Computed values

Crystal	Symmetry	Functional	Remark	Result
Th4Be3C5	Pmm2	vdW-DF3-opt2	-	magnetic moment 0.00 μB/formula unit
orthorhombic LiY₃Ga intermetallic	Cmcm, no. 63	r²SCAN	-	net magnetic moment 0.00 μB/formula unit
tetragonal YZr₂N₃ (yttrium zirconium nitride)	I4/mmm, no. 139	r²SCAN	-	net magnetic moment 0.00 μB per formula unit
monoclinic MgTi₄N₅ (magnesium titanium nitride)	C2/m, no. 12	r²SCAN+rVV10	-	total magnetic moment per formula unit 0.00 μB
rhombohedral NaLa₅H₅S₄	R3m, no. 160	r²SCAN	-	magnetic moment 0.00 μB per formula unit
V3Se3S	Cm	r²SCAN	doubtful: the cells may be in different spin or electronic states, so their differences needn't come from the stated change; another spin order may be lower	net magnetic moment 7.00 μB/formula unit
cubic HgZn₂ intermetallic	Fd-3m, no. 227	r²SCAN+rVV10	-	magnetic moment 0.00 μB/formula unit
rhombohedral RbSmS₂ (rubidium samarium sulfide)	R-3m, no. 166	r²SCAN	4f moments left out	magnetic moment 0.00 μB/formula unit
Na2CaHfO4	C2/m	HSE06	-	total magnetic moment per formula unit 0.00 μB
hexagonal Mg₂Zr₃N₅ (magnesium zirconium nitride)	P6₃/mmc, no. 194	r²SCAN	-	magnetic moment 0.00 μB/formula unit
monoclinic Pt₁₁ZnGe₂₄ (platinum zinc germanide)	P2/m, no. 10	r²SCAN	-	total spin moment 0.00 μB/formula unit
Co2ZnGe2	P-3m1	r²SCAN	-	net magnetic moment 0.00 μB/formula unit